Crystal, Space group, Functional, Remark, Ratio of the best direction's lattice thermal conductivity to the worst's at 300 K by the Boltzmann equation in r2SCAN, Lattice thermal conductivity in its worst direction at 300 K by the Boltzmann equation in r2SCAN [W/(m K)], Mean lattice thermal conductivity at 300 K by the Boltzmann equation in r2SCAN [W/(m K)]
SnGeTe2, P2/m, Boltzmann equation in r2SCAN+rVV10, without scattering by electrons, 6.14, 0.73, 2.80